Ga₃AlNAs₃ (Pm) was studied in PET-MAD-S 1.6 (machine-learned potential), where its conventional cell volume (8 atoms) equals 154.0 Å³ and its volume per atom equals 19.25 Å³.